DFT results

We ran r²SCAN+rVV10 on CuClF₂ (P1̄, No. 2) and found that its quadrupole coupling size (Cl) is 111 MHz and its highest NQR line (Cl) is 55.6 MHz.

When Sc₂TiIr₃ (Cmmm, No. 65) is calculated with r2SCAN, the quadrupole coupling size (Ti) is 8.15 MHz and the highest NQR line (Ti) is 1.63 MHz.

When BaAu₂O₄ (I4₁/a, No. 88) is calculated with r2SCAN, the quadrupole coupling size (O) is 8.97 MHz and the highest NQR line (O) is 2.45 MHz.

We ran r²SCAN+U+rVV10 on copper(II) tetrafluoroborate (C2/m, No. 12) and found that its quadrupole coupling size (B) is 0.875 MHz and its highest NQR line (B) is 0.473 MHz.

We ran r²SCAN+U+rVV10 on cesium chromium tribromide (C2/c, No. 15) and found that its quadrupole coupling size (Cr) is 26.5 MHz and its highest NQR line (Cr) is 13.6 MHz.

We ran r²SCAN+U on SrMnF₆ (R3̄m, No. 166) and found that its quadrupole coupling size (Mn) is 4.07 MHz, its highest NQR line (Mn) is 1.22 MHz, its field gradient Vzz (F) is 13.4 ×10²¹ V/m² and its field gradient's asymmetry (F) is 0.34.

We ran r2SCAN on BaMg₂IrIn (P4/mmm, No. 123) and found that its quadrupole coupling size (Mg) is 22.1 MHz, its highest NQR line (Mg) is 6.57 MHz, its field gradient Vzz (In) is -35.1 ×10²¹ V/m², its field gradient's asymmetry (In) is 0.00, its quadrupole coupling size (In) is 654 MHz and its highest NQR line (In) is 109 MHz.

We ran r²SCAN+U+rVV10 on RbHg2TiBr8 (P-1) and found that its quadrupole coupling size (Ti) is 28.6 MHz and its highest NQR line (Ti) is 5.99 MHz.

When NiAuS2 (P63/mmc) is calculated with r2SCAN, the quadrupole coupling size (S) is 2.77 MHz and the highest NQR line (S) is 1.39 MHz.

When Mg14AlSb (Amm2) is calculated with r2SCAN, the quadrupole coupling size (Sb) is 62.4 MHz and the highest NQR line (Sb) is 17.8 MHz.

We ran r²SCAN+U on CaMgMnF₆ (P3̄1c, No. 163) and found that its quadrupole coupling size (Mg) is 1.71 MHz, its highest NQR line (Mg) is 0.513 MHz, its field gradient Vzz (Mn) is 1.73 ×10²¹ V/m², its field gradient's asymmetry (Mn) is 0.00, its quadrupole coupling size (Mn) is 13.8 MHz and its highest NQR line (Mn) is 4.14 MHz.

We ran r2SCAN on CaAu₃Ga₄ (P4/mmm, No. 123) and found that its quadrupole coupling size (Ga) is 4.86 MHz and its highest NQR line (Ga) is 2.79 MHz.

We ran r²SCAN+rVV10 on SrIBr₂ (C2/m, No. 12) and found that its quadrupole coupling size (I) is 2209 MHz and its highest NQR line (I) is 661 MHz.

When CaMgPt₂ (Pmmm, No. 47) is calculated with r2SCAN, the quadrupole coupling size (Mg) is 2.30 MHz and the highest NQR line (Mg) is 0.610 MHz.

When Ba₂PdAuSb₂ (P6̄m2, No. 187) is calculated with r²SCAN+rVV10, the quadrupole coupling size (Pd) is 93.8 MHz and the highest NQR line (Pd) is 28.2 MHz.

When Bi₃ScCr₂O₁₂ (C2/c, No. 15) is calculated with r2SCAN, the quadrupole coupling size (Cr) is 6.67 MHz and the highest NQR line (Cr) is 3.73 MHz.

When TiNb₂V₂B₆ (Cmmm, No. 65) is calculated with r2SCAN, the quadrupole coupling size (Nb) is 17.3 MHz, the highest NQR line (Nb) is 2.87 MHz, the field gradient Vzz (V) is 1.40 ×10²¹ V/m², the field gradient's asymmetry (V) is 0.28, the quadrupole coupling size (V) is 1.77 MHz and the highest NQR line (V) is 0.375 MHz.

When Ca₂BiGaO₆ (P2₁/c, No. 14) is calculated with r2SCAN, the quadrupole coupling size (Bi) is 49.0 MHz, the highest NQR line (Bi) is 7.65 MHz, the field gradient Vzz (Ga) is -0.69 ×10²¹ V/m², the field gradient's asymmetry (Ga) is 0.62, the quadrupole coupling size (Ga) is 2.83 MHz and the highest NQR line (Ga) is 1.51 MHz.

When La4Ge2N (Cmce) is calculated with r2SCAN, the quadrupole coupling size (N) is 1.81 MHz and the highest NQR line (N) is 1.36 MHz.

We ran r2SCAN on Yb₇Co₄InGe₁₂ (P4/m, No. 83) and found that its quadrupole coupling size (In) is 166 MHz and its highest NQR line (In) is 27.7 MHz.

When Sr₂NiTeO₆ (I4/m, No. 87) is calculated with r²SCAN+U, the quadrupole coupling size (Ni) is 5.50 MHz, the highest NQR line (Ni) is 2.75 MHz, the field gradient Vzz (Te) is 1.06 ×10²¹ V/m² and the field gradient's asymmetry (Te) is 0.00.

When HfNbGe₂Sb₂ (P4mm, No. 99) is calculated with r2SCAN, the quadrupole coupling size (Nb) is 45.9 MHz, the highest NQR line (Nb) is 7.65 MHz, the field gradient Vzz (Ge) is -14.9 ×10²¹ V/m², the field gradient's asymmetry (Ge) is 0.07, the quadrupole coupling size (Ge) is 70.5 MHz and the highest NQR line (Ge) is 11.8 MHz.

We ran r2SCAN on MgMnHfSe₄ (Imma, No. 74) and found that its quadrupole coupling size (Mn) is 24.6 MHz, its highest NQR line (Mn) is 7.38 MHz, its field gradient Vzz (Hf) is -8.73 ×10²¹ V/m², its field gradient's asymmetry (Hf) is 0.39, its quadrupole coupling size (Hf) is 711 MHz and its highest NQR line (Hf) is 150 MHz.

We ran r2SCAN on CaAuInAl (C2/m, No. 12) and found that its quadrupole coupling size (In) is 116 MHz, its highest NQR line (In) is 18.4 MHz, its field gradient Vzz (Al) is 1.12 ×10²¹ V/m², its field gradient's asymmetry (Al) is 0.08, its quadrupole coupling size (Al) is 3.96 MHz and its highest NQR line (Al) is 1.19 MHz.